Simulation summary

HfMnF6 in No. 148
functional: r²SCAN
remark: doubtful
mean electron effective mass: 1.32 electron masses

Au3PdHf2 in No. 99
functional: GGA-PBEsol
lowest optical phonon at the zone centre (negative if imaginary): 69.49 cm⁻¹
resistivity from phonons at 300 K (in the basal plane): 13.94 μΩ cm
resistivity from phonons at 300 K (along c): 81.47 μΩ cm
electron-phonon coupling constant λ: 0.193
electrons' mean free path at 300 K: 13.04 nm

Ga6CoCa in No. 123
functional: r²SCAN
bulk modulus: 81 GPa

pyrite-type zinc diselenide (110), terminated by Se over Zn2Se2
functional: r²SCAN
outer atoms move out from slab middle (Se): 0.12 Å